First-principles data

| formula | space group | case | functional | remark | result |
|---|---|---|---|---|---|
| Y2Cu2O2SeS | P4mm | - | DFT (r2SCAN) | - | powder SHG coefficient 0.95 pm/V; max. d_SHG (all polarizations parallel) 1.22 pm/V; Miller δ 0.005 pm/V |
| La3NSe3 | P2_1/c | - | r²SCAN+rVV10 shifted to the HSE06 gap | - | n_∞ 2.61; clamped-ion dielectric permittivity ε(∞) 6.83; RI at 589 nm 2.84; birefringence Δn at long wavelengths 0.053; birefringence Δn at 589 nm 0.066; direct-transition absorption onset at α = 1 × 10⁴ cm⁻¹ 2.49 eV |
| Li3PmHo2S6 | C2/m | - | DFT (r2SCAN) | 4f levels left out | convex hull distance ΔE_hull 4 meV atom⁻¹; mass per unit volume 4.60 g/cm³ |
| MgP4 | P2_1/c | point defect H_i | r²SCAN with HSE06 band edges | further charges may be stable | transition level (+1/-1) above E_v 1.14 eV; transition level (+1/-1) below E_c 0.07 eV |
| ZnScMo3O8 | Cc | - | r²SCAN+U | - | convex hull distance ΔE_hull 63 meV atom⁻¹; mass per unit volume 5.54 g/cm³ |
| Sc3Hf2Zr3 | Immm | - | DFT (r2SCAN) | - | hyperbolic window width 0.00 eV; average interband contribution to Im(ε) in the 800–2500 nm range 44 |
| Mg2BiH | Pnma | - | DFT (r2SCAN) | - | CBM effective mass 0.33 m₀ |
| HfRuIrAl | F-43m | - | PET-OMat-S (machine-learned potential) | - | wavenumber of the lowest-lying optical phonon at the Brillouin zone centre (negative if imaginary) 165.5 cm-1 |